Compound  Symmetry  System  Functional  Remark  Result
Ga₄In₂PAs₅  No. 25  -  GW (G0W0 from r2SCAN)  -  calculated direct band gap 1.083 eV
Ga₄IrNiY₂  No. 38  -  r2SCAN meta-GGA  -  Vzz(Ni) 3.14 ×10²¹ V/m²; η of the EFG at Ni 0.30; abs(CQ) for Ni 12.3 MHz; highest Ni NQR frequency 6.25 MHz
Ti₄Ce₃SrO₁₂  No. 6  -  r2SCAN+U  -  Vzz(Sr) -4.98 ×10²¹ V/m²; η of the EFG at Sr 0.77; abs(CQ) for Sr 36.7 MHz; highest Sr NQR frequency 5.81 MHz
C₁₄H₁₁ClN₂OS  No. 2  -  r2SCAN+rVV10  -  n(N 2p) per atom summed over filled states 3.5; occupied N 2p band center relative to the valence band maximum -6.41 eV; n(S 3p) per atom summed over filled states 4.3; occupied S 3p band center relative to the valence band maximum -1.50 eV; n(Cl 3p) per atom summed over filled states 5.1; occupied Cl 3p band center relative to the valence band maximum -3.58 eV
Al₅Co₂  No. 194  -  HSE06+D3  -  m_spin(Co) 0.00 Bohr magnetons
CaSb₂Te₄  No. 166  -  r2SCAN shifted to the HSE06 gap + SOC  -  calculated excess of the optical onset over the energy gap 0.13 eV; direct absorption onset at α = 10 μm⁻¹ 1.29 eV; direct absorption coefficient at 589 nm 40 per μm; ideal solar cell efficiency for a 0.5 μm thick absorber with direct absorption only 15.2 %
KSi2O4(OH)  C2/m  -  r2SCAN meta-GGA  -  modulus of rigidity (G) 17 GPa; elastic modulus (E) 43 GPa
Tl₂MgCl₄  No. 12  (100)-oriented surface, 11.6 Å thick layer  vdW-DF-C09  -  surface ionisation energy 6.21 eV
delafossite CuInO2  R-3m  C on O's site  HSE06 hybrid DFT  further charges may be stable  acceptor ionization energy (0/-) 1.03 eV; (0/-) defect level below the bottom of the conduction band 0.66 eV
SiGeO4  Cc  -  PBEsol+D3  -  calculated bandgap energy 4.76 eV
downeyite (selenium dioxide)  -  holes in the valence band  r2SCAN + SOC  -  Seebeck coefficient α for a doping density of 1e+18/cm³ at 900 K 771 μV K⁻¹; Seebeck coefficient α for a doping density of 1e+19/cm³ at 900 K 573 μV K⁻¹; Seebeck coefficient α for a doping density of 1e+20/cm³ at 900 K 376 μV K⁻¹; Seebeck coefficient α for a doping density of 1e+21/cm³ at 900 K 187 μV K⁻¹
AlIn₂Sb₃  No. 59  (100)-oriented surface, 10.0 Å thick layer  HISS  -  D(E) averaged from about 0.2 eV below to about 0.2 eV above EF 0.276 states/eV per atom
AgBOF₂  No. 14  -  r2SCAN meta-GGA  -  density of states effective mass for electrons 0.58 m0; effective density of states at the conduction band edge at 300 K 1.1e+19 per cm³; energy difference between the first and second conduction bands 0.88 eV; mh 25 m0; valence band DOS mass 16 m0; effective density of states in the valence band at 300 K 1.7e+21 per cm³
Ag2SCl6  C2/m  -  PET-MAD-S 1.6 (machine-learned potential)  without LO-TO splitting  highest Γ-point phonon frequency 326 1/cm
K₂SiF₂Br₂Cl₂  No. 69  -  HSE06 hybrid DFT  -  mean atomic volume 25.8 Å3/atom
Ga₄Pt₄La₃  No. 71  -  r2SCAN meta-GGA  -  imaginary part of the interband dielectric function at 3 eV 14; imaginary part of the interband dielectric function at 5 eV 7.4
BiBaAs₂  No. 12  -  r2SCAN+rVV10  -  Vzz(Ba) 4.77 ×10²¹ V/m²; η of the EFG at Ba 0.53; abs(CQ) for Ba 27.2 MHz; highest Ba NQR frequency 14.2 MHz; Vzz(Bi) -40.4 ×10²¹ V/m²; η of the EFG at Bi 0.56
Zn₂CuCa₂P₃  No. 194  aluminum on the zinc site  HSE06 hybrid DFT  -  (+/0) defect level above the top of the valence band 0.86 eV; donor ionization energy (+/0) 0.02 eV
Ca2MnNbO6  P1  (001) surface  r2SCAN meta-GGA  -  surface energy 1.14 J/m^2
PtYCa₂Sr  No. 123  -  r2SCAN meta-GGA  -  Sr 4d PDOS at EF (states/eV/Sr atom) 0.84; Ca 3d PDOS at EF (states/eV/Ca atom) 0.31; Y 4d PDOS at EF (states/eV/Y atom) 0.83; Pt 5d PDOS at EF (states/eV/Pt atom) 0.077
SnPb₄Se₅  No. 166  -  HSE06 hybrid DFT  -  heat of formation -0.57 eV per atom
NiPdCu4Zn6  I4/mmm  -  PBEsol+DMFT  -  maximum dynamically screened moment of a d shell in the paramagnetic state 0.080 Bohr magnetons; largest instantaneous d-shell moment m_inst 0.875 Bohr magnetons; quasi-particle mass in units of the bare band mass 1.090
GaSb  -  Au migration by the interstitial mechanism, zinc-blende, charge +1  r2SCAN meta-GGA  -  activation energy for 3D migration 0.39 eV
C₁₇H₁₂ClNO₂  No. 2  -  r2SCAN+rVV10  -  mean Bader charge on carbon atoms 0.13 e; mean Bader charge on hydrogen atoms 0.15 e; mean Bader charge on oxygen atoms -1.24 e; mean Bader charge on nitrogen atoms -1.36 e; mean Bader charge on chlorine atoms -0.27 e